First-principles data

According to r2SCAN, AlCoFeTi (space group F-43m) (temperature: 300, carriers: electrons, doping: 19) has a longitudinal modulus, as AMSET was given it of 406 GPa.

According to strained cells' stresses (r2SCAN+rVV10), Te3S (space group P3121) (temperature: 300, bands: hse06, carriers: electrons, doping: 19) has a longitudinal modulus, as AMSET was given it of 40 GPa.

According to strained cells' stresses (r2SCAN), As4Sn3 (space group P-43m) (temperature: 900, bands: hse06, carriers: holes, doping: 19) has a longitudinal modulus, as AMSET was given it of 76 GPa.

According to strained cells' stresses (r2SCAN+rVV10), ScSbS3 (space group Pnma) (temperature: 900, bands: hse06, carriers: holes, doping: 19) has a longitudinal modulus, as AMSET was given it of 71 GPa.

At the strained cells' stresses (r2SCAN+rVV10) level, GeO3Sn (space group R-3) shows a longitudinal modulus, as AMSET was given it of 93 GPa.